First-principles data

## La2RhPdAu [P21/m]
r2SCAN meta-GGA results
unit-cell volume (10 atoms): 245.5 Å³
volume per atom: 24.55 Å³

## L10 PdAu
r²SCAN+rVV10 results
unit-cell volume (Z = 1): 31.80 Å³

## Sm3BiO3 [P42/mnm]
r2SCAN meta-GGA results
unit-cell volume (Z = 4): 571.2 Å³
volume per atom: 20.40 Å³

## W
LAK results
unit-cell volume (2 atoms): 32.76 Å³
volume per atom: 16.38 Å³

## YPdBC [#129]
r²SCAN+rVV10 results
unit-cell volume: 107.8 Å³
number of atoms in the cell: 8

## NaRuO3 [#163]
r2SCAN meta-GGA results
unit-cell volume (Z = 4): 246.8 Å³

## ZnHg2S3 [#9]
PBE0 results
unit-cell volume (Z = 4): 568.5 Å³

## cristobalite-type BAsO4 [I-4]
r2SCAN meta-GGA results
unit-cell volume: 137.2 Å³
number of atoms in the cell: 12

## chalcostibite CuSbS2 [Pnma]
PET-OMat-S+D3(BJ) (machine-learned potential) results
unit-cell volume (Z = 4): 320.8 Å³

## Zn2GaBiO6 [#146]
Hartree-Fock+SOC results
unit-cell volume (hexagonal axes): 324.7 Å³
number of atoms in the cell: 30

## ordered Ga0.6Al0.4As0.8Sb0.2 [#8]
GFN1-xTB (tight binding) results
unit-cell volume: 477.5 Å³
number of atoms in the cell: 20

## LuZrSbO6 [#149]
vdW-DF-C09 results
unit-cell volume (Z = 1): 117.8 Å³

## Zr2AlC [C2/m]
DFT (PBEsol) results
unit-cell volume (Z = 2): 135.3 Å³
volume per atom: 16.91 Å³

## B2 CoAl [#221]
DFT (PBE) results
unit-cell volume: 23.29 Å³
number of formula units Z: 1

## In2SeS [P63mc]
PBE+D3(BJ) results
unit-cell volume (8 atoms): 223.4 Å³

## CdHgTe2 [#115]
PET-OMAD-S (machine-learned potential) results
unit-cell volume: 137.8 Å³
number of formula units Z: 1
volume per atom: 34.44 Å³

## MgAl2ZrO6 [#44]
DFT (PBEsol) results
unit-cell volume (Z = 2): 190.1 Å³

## K2InBiCl6 [#146]
MACE-MPA-0 (machine-learned potential) results
unit-cell volume (hexagonal axes): 1083 Å³
number of atoms in the cell: 30

## Mo3Ti [Pm-3n]
PET-OMat-S (machine-learned potential) results
unit-cell volume (8 atoms): 128.2 Å³
volume per atom: 16.03 Å³

## Co4PdCu [#174]
SevenNet-l3i5 (machine-learned potential) results
unit-cell volume: 70.98 Å³
number of formula units Z: 1
volume per atom: 11.83 Å³

## SnSi3O8 [#12]
DFT (PBEsol) results
unit-cell volume: 212.3 Å³
number of formula units Z: 2
volume per atom: 8.846 Å³

## TiCr3 [#71]
HSE06 hybrid DFT results
unit-cell volume (8 atoms): 97.83 Å³
volume per atom: 12.23 Å³

## Nb2C [R-3m]
PET-OMat-S (machine-learned potential) results
unit-cell volume (hexagonal axes): 129.7 Å³
number of formula units Z: 3
volume per atom: 14.41 Å³

## AlB2-type TaB2 [P6/mmm]
optB86b-vdW results
unit-cell volume (3 atoms): 27.51 Å³
volume per atom: 9.170 Å³